formula	space group	method	result
tetragonal Ti4WCo5	P4/mmm, tetragonal	r2SCAN+SOC	μ_orb of W (spins ∥ a) -0.063 μB
orthorhombic Hf2MnCo6	Fmmm, orthorhombic	r2SCAN+SOC	m_orb(Hf) for M ∥ c -0.024 μB
PtCrGeO6	P42nm	r2SCAN+SOC	m_orb(Pt) for M ∥ c 0.000 μB; m_orb(Cr) for M ∥ c -0.041 μB; μ_orb of Pt (spins ∥ a) 0.006 μB; μ_orb of Cr (spins ∥ a) -0.037 μB
orthorhombic Y2Fe2Rh2IrB4	Fmmm, orthorhombic	r2SCAN+SOC	μ_orb of Fe (spins ∥ a) 0.014 μB; m_orb(Fe) for M ∥ c 0.025 μB
tetragonal Cr4RuIr3	I4/mmm, tetragonal	r2SCAN+SOC	m_orb(Cr) for M ∥ c 0.009 μB; μ_orb of Cr (spins ∥ a) 0.030 μB
orthorhombic Hf6Co5Cu	Immm, orthorhombic	r2SCAN+SOC	μ_orb of Cu (spins ∥ a) 0.010 μB; m_orb(Cu) for M ∥ c 0.012 μB
tetragonal Cr2AlB2	P4/mbm, tetragonal	r2SCAN+SOC	μ_orb of Cr (spins ∥ a) -0.001 μB
tetragonal Mo2MnSnN	P4/mmm, tetragonal	r2SCAN+SOC	μ_orb of Mn (spins ∥ a) 0.030 μB